ReWTaS6 (Cm), nanosheet, number of layers: 3 by LDA (remark: doubtful) -> surface electron affinity 4.69 eV
AuCuF4 (P-1), (001)-oriented surface, outermost layer Au, subsurface F, from the bulk band edges by r2SCAN -> surface electron affinity 6.28 eV
Mg2Si2AsP3 (C2), (30-1)-oriented surface, outermost layer P, subsurface Mg2Si2AsP, from the bulk band edges by r2SCAN -> surface electron affinity 4.11 eV
ZrS3 (P21/m), (001) surface, ending in 2 S over Zr, from the bulk band edges by r²SCAN+rVV10 -> surface electron affinity 4.85 eV
GaInSe2, nanosheet, two monolayers stacked with a 180° twist, selenium above selenium by HSE06+D3(BJ) (remark: doubtful) -> electron affinity 3.90 eV
AgInCr4Se8 (F-43m), (110) surface, ending in half a plane of Se over AgInCr2Se4, from the bulk band edges by HSE06 -> surface electron affinity 5.25 eV
Be2Y2GeO7 (P-421m), (201)-oriented surface, outermost layer half a plane of O, subsurface half a plane of O and O, from the bulk band edges by r2SCAN -> surface electron affinity 1.56 eV
BiTeCl (P63mc), sheet, 3 layers by PBEsol (remark: doubtful) -> surface electron affinity 4.15 eV
TaNaBr6 (C2/m), nanosheet, 1-layer slab by HSE06+D3 -> surface electron affinity 4.69 eV
SrCaNi(PO4)2 (P-1), (01-1) surface, ending in 2 O over O, from the bulk band edges by HSE06 -> surface electron affinity 2.45 eV
WMg3O6 (R-3), (01-12)-oriented surface, outermost layer MgO2, subsurface Mg, from the bulk band edges by HSE06 -> surface electron affinity 2.21 eV
Zn2VO(PO4)2 (I4cm), (100) surface, ending in half a plane of VO over O, from the bulk band edges by r²SCAN+U -> surface electron affinity 4.08 eV
Cu3Tb3Sb4 (I-43d), (110)-oriented surface, outermost layer half a plane of Sb, subsurface TbCu, from the bulk band edges by r2SCAN (remark: 4f levels left out) -> surface electron affinity 4.36 eV
Ga2InTe4 (I-42m), (101)-oriented surface, d_slab = 10.9 Å by r2SCAN -> surface electron affinity 4.75 eV
MgBi4O8 (P-1), (10-1)-oriented surface, outermost layer Bi, subsurface O, from the bulk band edges by r2SCAN -> surface electron affinity 3.36 eV
MnPO4F (P-1), (100)-oriented surface, outermost layer half a plane of Mn, subsurface F, from the bulk band edges by r²SCAN+U -> surface electron affinity 7.26 eV
Sc2Te3 (C2/m), (10-1)-oriented surface, outermost layer Sc2Te3, subsurface Sc2Te3, from the bulk band edges by HSE06 -> surface electron affinity 4.44 eV
ZnCd4S5, (010) thin film, thickness ≈ 10 Å, indexed as {110} in the underlying cubic cell by HSE06 -> electron affinity 3.87 eV
As2Te3O11 (P-1), (01-1)-oriented surface, outermost layer Te3O8, subsurface 3 O, from the bulk band edges by r²SCAN+rVV10 -> surface electron affinity 3.08 eV
CoNa3O2 (P42/mnm), (100)-oriented surface, d_slab = 9.3 Å by HSE06 -> surface electron affinity 1.59 eV
Bi2O2Se (I4/mmm), (101)-oriented surface, outermost layer Bi, subsurface O, from the bulk band edges by HSE06 -> surface electron affinity 3.43 eV
Hg2SSe (I-42d), (110)-oriented surface, d_slab = 10.6 Å by LDA -> surface electron affinity 5.10 eV
KFe3(SeO4)2(OH)6 (R-3m), (01-12) surface, ending in O over 3 O, from the bulk band edges by r²SCAN+U -> surface electron affinity 5.47 eV
V9S8 (P1), (010)-oriented surface, outermost layer 2 S, subsurface V, from the bulk band edges by HSE06 -> surface electron affinity 4.77 eV